Ti3Pb2S2 (space group R-3m)
functional: SevenNet-0 (machine-learned potential)
unit cell volume (hexagonal axes, Z = 3): 429.9 Å³

Ta2Si (space group I4/mcm)
functional: r2SCAN-L
unit cell volume: 192.8 Å³
number of atoms in the cell: 12
volume per atom: 16.07 Å³

Zn4BeO5 (space group P21)
functional: DFT-r2SCAN
conventional cell volume (20 atoms): 211.8 Å³

NiPdSi (space group P3m1)
functional: optB88-vdW
remark: doubtful: it relaxed to a cell whose proportions differ from the given one's by over 8%
unit cell volume: 81.76 Å³
number of formula units Z: 2